Computed values

When RuCoMnAs (P4/nmm) is calculated with r2SCAN meta-GGA, the net magnetic moment is 4.99 μB per formula unit.
When Ni5FeMn4 (P4/mmm) is calculated with r2SCAN meta-GGA (remark: another spin order may be lower), the net moment is 22.53 μB/formula unit.
We ran r²SCAN+rVV10 on Sn2AuPt (P-3m1) and found that its total magnetic moment is 0.00 μB per formula unit.
When PdAgNaCl4 (Pcca) is calculated with r²SCAN+rVV10, the total magnetic moment per formula unit is 0.00 μB.
We ran r²SCAN+rVV10 on Cr7Ga2Te16 (R-3m) and found that its net moment per formula unit is 0.00 μB.
When Zn4Co2Y5 (P2/m) is calculated with r2SCAN meta-GGA, the total magnetic moment per formula unit is 1.29 μB.
When ZrNd3Sb5 (P63/mcm) is calculated with r²SCAN+rVV10 (remark: 4f moments left out), the total magnetic moment is 0.00 μB per formula unit.
We ran HSE06 hybrid DFT on zinc-blende AlP (F-43m) and found that its magnetic moment is 0.00 μB/formula unit.